First-principles data

## MgGaBiTe (Pmm2)
r²SCAN+rVV10 results
unit cell volume (12 atoms): 389.5 Å³

## W5AuBi (R3m)
DFT-r2SCAN results
volume of the unit cell (hexagonal axes): 365.6 Å³
number of formula units Z: 3

## Ag (Fm-3m)
DFT-PBEsol results
unit cell volume: 66.65 Å³
number of atoms in the cell: 4

## Al4S2TeSe3 (P1)
DFT-PBEsol results
volume of the unit cell: 249.1 Å³
number of formula units Z: 1